Computed values

Within r²SCAN, BaPt5In2 in Amm2 is found to have a net magnetization of 0.00 μ_B/atom. Holes in cadmium beryllium telluride Cd4BeTe5 in I-4 was studied in HSE06 with spin–orbit coupling, where its maximum power factor divided by relaxation time at room temperature equals 5.8 ×10¹⁰ W/(m K² s), its maximum power factor divided by relaxation time at 600 K equals 16 ×10¹⁰ W/(m K² s) and its maximum power factor divided by relaxation time at 900 K equals 29 ×10¹⁰ W/(m K² s). Within r2SCAN+rVV10, In6Br5Cl in Immm is found to have a hull distance of 52 meV per atom, an atomisation energy per atom of 2.78 eV/atom and a ρ of 5.25 g/cc. Within HSE06, the lead platinum plutonium oxide PbPtPuO6 in P-31c is found to have a calculated minimum vertical gap between the valence and conduction bands of 2.92 eV, a calculated fundamental gap including spin–orbit effects of 2.52 eV and a calculated lowest direct bandgap including spin-orbit interaction of 2.54 eV.